Calculated properties

| Crystal | Space group | Functional | Result |
|---|---|---|---|
| NbPtSi2 | P4/mmm, tetragonal | LDA | volume of the unit cell 56.78 Å³; number of atoms in the cell 4 |
| BaAcGa3O7 | Cmm2, orthorhombic | r2SCAN | volume of the unit cell (Z = 4) 743.5 Å³ |
| Hf2SnSiO8 | I-4m2, tetragonal | PBE | volume of the unit cell 290.7 Å³; number of atoms in the cell 24 |
| BaPd2P4 | I4/mmm, tetragonal | PBEsol | volume of the unit cell (14 atoms) 272.9 Å³ |
| CaMgScIn | F-43m, cubic | SOGGA | volume of the unit cell (16 atoms) 391.3 Å³ |
| FeO | P42/mmc, tetragonal | HSE06 | volume of the unit cell 48.40 Å³; number of formula units Z 2 |
| Ga3In4As4Sb3 | R3m, rhombohedral | r2SCAN | volume of the unit cell (hexagonal axes, Z = 3) 1204 Å³ |
| RbCuTe | Cmcm | r2SCAN+rVV10 | volume of the unit cell 440.2 Å³; number of formula units Z 4; volume per atom 36.68 Å³ |
| InS | R-3m, rhombohedral | HSE06+D3 | volume of the unit cell (hexagonal axes, Z = 6) 324.8 Å³ |
| YFe4Ge2 | Pnnm, orthorhombic | r2SCAN | volume of the unit cell 211.1 Å³; number of formula units Z 2; volume per atom 15.08 Å³ |
| CuGaGe | F-43m, cubic | PET-OMAD-S (machine-learned potential) | volume of the unit cell 194.1 Å³; number of atoms in the cell 12 |
| InGeGaTe3 | P3m1, trigonal | vdW-DF3-opt1 | volume of the unit cell 162.6 Å³; number of formula units Z 1 |